DFT results

Calculations on a hole trapped by its own lattice distortion in luzonite-type Ga₃InAs₄ with r²SCAN+rVV10 (remark: no self-trapped carrier was found) yield a polaron self-trapping energy of 0.00 eV.

With r2SCAN meta-GGA, we obtain for electron self-trapping in tetragonal NbDyO₄ a polaron self-trapping energy of 0.70 eV, a trap level below the conduction band edge of 1.63 eV, a lattice deformation energy of 0.93 eV and an activation energy for hopping of 0.27 eV.

Calculations on a hole trapped by its own lattice distortion in hexagonal GaInO₃ (P6₃/mmc, #194) with r2SCAN meta-GGA yield a polaron self-trapping energy of 0.58 eV, a trap level above the valence band edge of 1.53 eV, a lattice deformation energy of 0.95 eV and an activation energy for hopping of 0.31 eV.

Calculations on electron self-trapping in ZnSr₂P₂ (Cmc2₁, #36) with r²SCAN+rVV10 (remark: no self-trapped carrier was found) yield a polaron self-trapping energy of 0.00 eV.

Calculations on a hole trapped by its own lattice distortion in AgInS₂O₈ (C2/m, #12) with r2SCAN meta-GGA yield a polaron self-trapping energy of 0.89 eV, a trap level above the valence band edge of 1.85 eV, a lattice deformation energy of 0.96 eV and an activation energy for hopping of 0.31 eV.

With r²SCAN+rVV10, we obtain for a hole trapped by its own lattice distortion in ZrHf₃S₈ (R-3m, #166) (remark: no self-trapped carrier was found) a polaron self-trapping energy of 0.00 eV.